DFT results

When LiCdI3 (No. 12) is calculated with r2SCAN+D3(BJ) (remark: doubtful), the hole mass (harmonic mean over directions) is 0.833 m_e.

When C18H14N2O2Te2 (P21/c) is calculated with optB88-vdW (remark: doubtful), the hole mass (harmonic mean over directions) is 3.207 m_e.

When LiAgS (No. 67) is calculated with r2SCAN-L, the hole mass (harmonic mean over directions) is 0.536 m_e.

We ran AM05+U on ordered SrZr0.5Ti0.5O3 (No. 123) (remark: doubtful) and found that its hole mass (harmonic mean over directions) is 1.370 m_e.

We ran rev-vdW-DF2 on RbAlPH (P63mc) and found that its hole mass (harmonic mean over directions) is 1.594 m_e.

When Cd5Mg2Te7 (R3m) is calculated with r²SCAN, the hole mass (harmonic mean over directions) is 0.306 m_e.

We ran GLLB-SC on ordered Mg0.5Cd0.5Te (No. 115) and found that its hole mass (harmonic mean over directions) is 0.366 m_e.

When MoSe2 (No. 187) is calculated with GFN1-xTB (tight binding) (remark: doubtful: it relaxed to a cell whose proportions differ from the given one's by over 8%), the hole mass (harmonic mean over directions) is 1.559 m_e. As measured, MoSe2 (phase not stated) has a hole mass of 0.67 m_e (monolayer, spin-resolved, lighter of two spin-split valence bands).